[r2SCAN meta-GGA] KCrS₂O₈ [P3̄], Cl at the O position (Cl_O) (4-fold site), 1 in every 24 substituted: net spin moment of the cell = 10 μB, largest spin moment on one atom = 2.594 μB